With r²SCAN with HSE06 band edges, we obtain for N on O's site in CaP4O11 (space group Cmce) (site 16g at 0.1 0.01 0.27) a charge-state transition level (-/0) referenced to the VBM of 2.56 eV and a charge-state transition level (-/0) under the CBM of 4.84 eV.
With hybrid DFT (HSE06), we obtain for C_P in CuAu-ordered GaAs0.5P0.5 (space group P-4m2) a charge-state transition level (-/0) referenced to the VBM of 0.03 eV and a charge-state transition level (-/0) under the CBM of 1.86 eV.
With hybrid DFT (HSE06), we obtain for N_i in non-crystalline O0.6Ga0.4 (mean over sites) (remark: this method failed its lab check; a learned potential made the glass) a charge-state transition level (-/+) referenced to the VBM of 2.52 eV, a charge-state transition level (-/+) under the CBM of 1.23 eV, a charge-state transition level (2-/0) referenced to the VBM of 2.99 eV, a charge-state transition level (2-/0) under the CBM of 0.76 eV, a charge-state transition level (3-/-) referenced to the VBM of 2.90 eV and a charge-state transition level (3-/-) under the CBM of 0.85 eV.
Calculations on O_Bi in Bi2Mg2Ca (space group P-3m1) with r²SCAN+rVV10 with HSE06 band edges yield a charge-state transition level (0/+) referenced to the VBM of 0.53 eV, a charge-state transition level (0/+) under the CBM of 0.59 eV, a charge-state transition level (-/0) referenced to the VBM of 0.83 eV and a charge-state transition level (-/0) under the CBM of 0.28 eV.
Calculations on Ba vacancy in BaNdGaO4 (space group P212121) with DD-RSH-CAM (remark: further charges may be stable; 4f levels left out) yield a charge-state transition level (0/2+) referenced to the VBM of 1.46 eV, a charge-state transition level (0/2+) under the CBM of 5.29 eV, a charge-state transition level (2-/0) referenced to the VBM of 2.29 eV and a charge-state transition level (2-/0) under the CBM of 4.46 eV.
With hybrid DFT (HSE06), we obtain for N_S in AgLaBaSe2S (space group Cmcm) a charge-state transition level (-/0) referenced to the VBM of 0.46 eV and a charge-state transition level (-/0) under the CBM of 1.85 eV.
With r²SCAN with HSE06 band edges, we obtain for interstitial H in ZnGa2Se4 (space group P-42m) a charge-state transition level (-/+) referenced to the VBM of 1.79 eV and a charge-state transition level (-/+) under the CBM of 0.38 eV.
Calculations on F_Te in zinc telluride (ZnTe) (space group F-43m) with r²SCAN+rVV10 with HSE06 band edges yield a charge-state transition level (-/+) referenced to the VBM of 1.25 eV and a charge-state transition level (-/+) under the CBM of 1.07 eV.
With hybrid DFT (HSE06), we obtain for N_O in yttrium orthoscandate (YScO3) (space group P63cm) (site 4b at 1/3 2/3 0.25) a charge-state transition level (2+/3+) referenced to the VBM of 0.80 eV, a charge-state transition level (2+/3+) under the CBM of 4.07 eV, a charge-state transition level (-/0) referenced to the VBM of 2.05 eV and a charge-state transition level (-/0) under the CBM of 2.83 eV.
With hybrid DFT (HSE06), we obtain for V_O in 9R perovskite barium metasilicate (site 18h at 0.14 0.86 0.56) (remark: further charges may be stable) a charge-state transition level (0/2+) referenced to the VBM of 3.73 eV and a charge-state transition level (0/2+) under the CBM of 1.58 eV.
With DD-RSH-CAM, we obtain for As vacancy in InAl3As4 (space group P-43m) a charge-state transition level (2-/-) referenced to the VBM of 1.93 eV, a charge-state transition level (2-/-) under the CBM of 0.35 eV, a charge-state transition level (3-/2-) referenced to the VBM of 2.06 eV and a charge-state transition level (3-/2-) under the CBM of 0.23 eV.
Calculations on Li vacancy in Li3NbO4 (space group P2/c) (site 2f at 0.5 0.87 0.25) with hybrid DFT (HSE06) (remark: further charges may be stable) yield a charge-state transition level (-/+) referenced to the VBM of 0.94 eV and a charge-state transition level (-/+) under the CBM of 4.53 eV.
With hybrid DFT (HSE06), we obtain for V_S in molybdenum(IV) sulfide (MoS2) (space group P63/mmc) (remark: The perfect crystal gains by a distortion that a defect or a carrier set off in another calculation, so it is probably unstable at 0 K, and these numbers are for the undistorted form) a charge-state transition level (-/0) referenced to the VBM of 1.33 eV and a charge-state transition level (-/0) under the CBM of 0.41 eV.
With r²SCAN+rVV10 with HSE06 band edges, we obtain for O on Cl's site in Mg(NH3)2Cl2 (space group C2/m) (remark: The perfect crystal gains by a distortion that a defect or a carrier set off in another calculation, so it is probably unstable at 0 K, and these numbers are for the undistorted form) a charge-state transition level (0/+) referenced to the VBM of 1.29 eV, a charge-state transition level (0/+) under the CBM of 5.08 eV, a charge-state transition level (-/0) referenced to the VBM of 2.69 eV and a charge-state transition level (-/0) under the CBM of 3.68 eV.
Calculations on Zr_Sc in InScAg2O4 (space group P-3m1) with r²SCAN with HSE06 band edges (remark: further charges may be stable) yield a charge-state transition level (0/+) referenced to the VBM of 2.13 eV and a charge-state transition level (0/+) under the CBM of 0.05 eV.
Calculations on Al_i in kyanite-type Al2GeO5 (space group P-1) with r²SCAN with HSE06 band edges (remark: further charges may be stable) yield a charge-state transition level (2+/3+) referenced to the VBM of 2.68 eV, a charge-state transition level (2+/3+) under the CBM of 3.36 eV, a charge-state transition level (+/2+) referenced to the VBM of 3.73 eV, a charge-state transition level (+/2+) under the CBM of 2.31 eV, a charge-state transition level (0/+) referenced to the VBM of 5.96 eV and a charge-state transition level (0/+) under the CBM of 0.08 eV.
Calculations on Mo_Zr in non-crystalline O0.6667Zr0.3333 (mean over sites) with hybrid DFT (HSE06) (remark: this method failed its lab check; a learned potential made the glass) yield a charge-state transition level (+/2+) referenced to the VBM of 2.34 eV, a charge-state transition level (+/2+) under the CBM of 2.87 eV, a charge-state transition level (0/+) referenced to the VBM of 2.98 eV, a charge-state transition level (0/+) under the CBM of 2.23 eV, a charge-state transition level (-/0) referenced to the VBM of 3.65 eV and a charge-state transition level (-/0) under the CBM of 1.56 eV.
With hybrid DFT (HSE06), we obtain for F_i in cubic calcium difluoride a charge-state transition level (0/+) referenced to the VBM of 0.65 eV, a charge-state transition level (0/+) under the CBM of 8.80 eV, a charge-state transition level (-/0) referenced to the VBM of 1.93 eV and a charge-state transition level (-/0) under the CBM of 7.52 eV.
Calculations on a nearest-neighbor S_N–V_N pair in zinc-blende boron nitride with DFT (r2SCAN) (remark: S_N–v_N(0) can rearrange into a lower defect; S_N–v_N(-2) can rearrange into a lower defect; S_N–v_N(-2) has rearranged away from the named sites; S_N–v_N can rearrange into a lower defect) yield a charge-state transition level (2-/0) referenced to the VBM of 4.40 eV.
With hybrid DFT (HSE06), we obtain for V_Si in calcium titanosilicate (CaTiSiO5) (space group C2/c) (remark: further charges may be stable) a charge-state transition level (4-/2-) referenced to the VBM of 2.29 eV and a charge-state transition level (4-/2-) under the CBM of 2.40 eV.
With hybrid DFT (HSE06), we obtain for C on Si's site next to N on Si's site in diamond cubic Si (space group Fd-3m) a charge-state transition level (-/0) referenced to the VBM of 0.57 eV and a charge-state transition level (-/0) under the CBM of 0.57 eV.
Calculations on V_Ba in Ca2Ba3Si2N6 (space group C2/c) (site 8f at 0.06 0.24 0.99) with hybrid DFT (HSE06) (remark: further charges may be stable) yield a charge-state transition level (2-/-) referenced to the VBM of 0.69 eV and a charge-state transition level (2-/-) under the CBM of 1.94 eV.
With r²SCAN with HSE06 band edges, we obtain for S_N in anti-bixbyite trimagnesium dinitride (site 8a at 0 0 0) (remark: further charges may be stable) a charge-state transition level (0/+) referenced to the VBM of 2.72 eV and a charge-state transition level (0/+) under the CBM of 0.03 eV.
Calculations on As on Si's site in rhombohedral Ca3SiO5 (space group R3m) (site 3a at 0 0 0.44) with r²SCAN with HSE06 band edges (remark: further charges may be stable; The perfect crystal gains by a distortion that a defect or a carrier set off in another calculation, so it is probably unstable at 0 K, and these numbers are for the undistorted form) yield a charge-state transition level (-/+) referenced to the VBM of 3.00 eV and a charge-state transition level (-/+) under the CBM of 1.82 eV.